DFT results

According to r²SCAN, LiMn2Pd3 (Pmmm) has a unit cell volume of 86.28 Å³ and a number of formula units Z of 1.

According to PBEsol, Bi2ScAlO6 (P4/mmm) has a unit cell volume (10 atoms) of 118.4 Å³.